VFeCoNi [Pmmm, No. 47] / MVS (remark: doubtful) / total magnetic moment: 1.83 μB per formula unit
CaPt(CN)2 [Amm2, No. 38] / r2SCAN / total magnetization per formula unit: 0.00 μB
RbFeGeO4 [Pnma, No. 62] / PBE+U / total magnetic moment: 0.00 μB/formula unit
In4SbTe3 [Pm-3m] / r2SCAN+rVV10 / magnetic moment: 0.00 μB per formula unit
KIn2TiCl6 [R3, No. 146] / WC (remark: another spin order may be lower) / total spin moment per formula unit: 1.0 μB
L12 TiCo3 / r2SCAN / total magnetic moment: 2.83 μB/formula unit
FePO4 [I-43d, No. 220] / r2SCAN+U / total magnetic moment: 0.00 μB per formula unit
Ag4Ir3BS8O32 [C2/m, No. 12] / HSE06 / net moment per formula unit: 0.00 μB
Cd4V2O7 [Cmce, No. 64] / PBE+U / total spin moment: 0.00 μB/formula unit
ZrZn11 [I41/amd, No. 141] / r2SCAN / total magnetic moment: 0.00 μB per formula unit
Pt2Re2Se5Te3 [P3m1, No. 156] / r2SCAN+D3(BJ) (remark: doubtful; another spin order may be lower) / net moment: 1.39 μB/formula unit
Y2Pt3In5 [Cmc21, No. 36] / r2SCAN / total spin moment: 0.00 μB/formula unit
cubic CaVO3 / SCAN+rVV10 (remark: another spin order may be lower) / total magnetic moment per formula unit: 0.96 μB
RhSeCl [P-3m1, No. 164] / r2SCAN+rVV10 / total spin moment: 0.00 μB per formula unit
Ta2NiS4 [P-3m1, No. 164] / r2SCAN+rVV10 (remark: doubtful: differences from other cells or methods may come from unequal k-meshes, smearings or other settings; other calculations of this phase find no net moment) / total spin moment: 1.38 μB/formula unit
CsZn(CO3)F [P3, No. 143] / r2SCAN / magnetic moment: 0.00 μB/formula unit
BaSb2O6 [P-31m] / r2SCAN+rVV10 / total spin moment per formula unit: 0.00 μB
Mn2PtO6 [P21212, No. 18] / r2SCAN+U / total magnetization per formula unit: 0.00 μB
VPt2Al3 [Pmma] / r2SCAN / net magnetic moment: 0.00 μB per formula unit
ZnAs2 [Pna21, No. 33] / r2SCAN+D4 / net moment: 0.00 μB/formula unit
Heusler ScNi2Sn [Fm-3m] / r2SCAN / total spin moment: 0.00 μB/formula unit
gamma-MnO2 [C2/m, No. 12] / r2SCAN (remark: not the ground state) / total spin moment: 3.0 μB per formula unit
Y2ZnRuO6 [P21/c, No. 14] / HSE06 / magnetic moment: 0.00 μB/formula unit
PtPb4 [Ccce, No. 68] / r2SCAN / total magnetization per formula unit: 0.00 μB